| formula | symmetry | system | functional | remark | result |
|---|---|---|---|---|---|
| Ag3ZnF6 | P2_1/c, monoclinic | - | r²SCAN | - | mean on site force constant (Ag) 100 N/m; mean on site force constant (Zn) 170 N/m; mean on site force constant (F) 76 N/m |
| TiRuRhGa | F-43m, cubic | at 600 kelvin | r²SCAN | - | cubic forces at classical thermal displacements percent of harmonic 15; four phonon percent of heat carrying phonons scattering 18; tunnelling percent of conductivity 1 |
| Ag2AlSbS4 | P1, triclinic | - | r²SCAN | signs depend on the cell's orientation | Pockels coefficient (r52) -5.84 pm/V; Pockels coefficient (r63) -5.39 pm/V; Pockels coefficient (r11) -5.29 pm/V; Pockels coefficient (r62) -4.86 pm/V; Pockels coefficient (r53) -4.44 pm/V; Pockels coefficient (r23) -3.76 pm/V |
| C54-titanium disilicide | - | - | SOGGA | - | density of states within about 0.4 eV of the Fermi level 0.373 states/eV per atom |